Computed values

1. copper manganese chromium oxide (CuMnCr2O6) in R3: r2SCAN+U ρ_calc 5.47 g/cm3
2. non-crystalline Ta28.57O71.43, Fe_Ta center, mean over sites: r2SCAN (remark: the same calculation in HSE06 failed its lab check; a learned potential made the glass) ε(0/−) − E_v 0.81 eV, ε(−/2−) − E_v 1.42 eV, ε(2−/3−) − E_v 3.27 eV, ε(3−/4−) − E_v 3.97 eV, ε(0/2−) − E_v 1.11 eV
3. sodium plutonium cadmium antimonide (Na2PuCdSb2) in Pmc21: r2SCAN+rVV10 average partial charge on sodium by Bader partitioning 0.80 e, average partial charge on plutonium by Bader partitioning 1.19 e, average partial charge on cadmium by Bader partitioning 0.07 e, average partial charge on antimony by Bader partitioning -1.43 e
4. barium silver indium oxide (Ba2AgInO4) in P4/mmm: r2SCAN shortest Ag–O bond length 2.02 Å, shortest In–O bond length 2.08 Å, shortest Ba–O bond length 2.81 Å
5. a-SiO2/(Li,Lu)O_x/a-HfO2 (Li:Lu = 75:25 in the interlayer): r2SCAN (remark: a learned potential made the glass) V_t shift -0.714 V, change in thickness on adding the layer 1.31 Å, E_form per cation w.r.t. crystalline oxide -0.534 eV
6. lithium thallium indium bromide (Li2Tl3InBr6) in C2/m: r2SCAN+rVV10 shortest Li–Br bond length 2.62 Å, shortest Tl–Br bond length 3.07 Å, shortest In–Br bond length 3.17 Å
7. Cs2N2F in C2/m: PBEsol E_f -1.19 eV atom⁻¹
8. HoAs (100) on a tetragonal HfO2 (001) substrate: r2SCAN+rVV10 minimum interfacial distance 2.25 Å, interfacial dipole energy 0.00 eV
9. Fe-Rh-Zn-Ga compound FeRh4ZnGa2 in P4/mmm: r2SCAN elastic shear modulus 99.4 GPa, Young's modulus (Y) 258 GPa, Poisson's ratio σ 0.30, ρ_calc 10.4 g/cm3, bulk modulus 214 GPa, universal anisotropic index 0.14
10. CuAu-ordered Ga2SbAs, V_Ga center: r2SCAN+rVV10 with HSE06 band edges (remark: further charges may be stable) PL band width W(300 K) for hole capture by the -2 state 0.21 eV
11. IrWSe4 in Cm: r2SCAN+rVV10 size of the spin moment per tungsten atom with spin-orbit interaction included 0.42 Bohr magnetons
12. ScPt2Ga in P63/mmc: r2SCAN+SOC cell volume per atom 17.0 Å³ per atom